Calculated properties

With r²SCAN, we obtain for wurtzite InP a max. AOFM for longitudinal acoustic waves of 42.58 10⁻¹⁵ s³/kg, a maximum Brillouin figure of merit n⁷p²/(ρv) of 603.2 10⁻⁹ m² s/kg, a mean refractive index change per unit pressure of -20.15 10⁻³ per GPa and a maximum stress-optic coefficient of 20.52 per TPa.

Calculations on Sn2Al2O7 [C2/c] with r2SCAN+rVV10 yield a max. AOFM for longitudinal acoustic waves of 0.61 10⁻¹⁵ s³/kg, a maximum Brillouin figure of merit n⁷p²/(ρv) of 24.6 10⁻⁹ m² s/kg, a mean refractive index change per unit pressure of 0.19 10⁻³ per GPa and a maximum stress-optic coefficient of 6.05 per TPa.